Simulation summary

tetragonal CaCu₆Sb₂ [P4/mmm] / r2SCAN meta-GGA / CIE L* 77 / colour parameter a* 3 / CIE 1976 b* coordinate 10 / CIELAB chroma C* 11
cubic Li₁₅Ge₄ [I4̄3d] / r2SCAN meta-GGA / bulk modulus B 29 GPa
B₂NSb, nanosheet, under an in-plane biaxial strain of +0.75% / PBE0@PBE / electron affinity 3.7 eV
monoclinic CeVO₄Cl [C2/m] / r2SCAN shifted to the HSE06 gap / b-axis refractive index at 589 nm 2.27 / index of refraction at 589 nm for light polarized 15° from the c-axis 2.54 / RI at 589 nm (vibration direction 31° from a) 2.68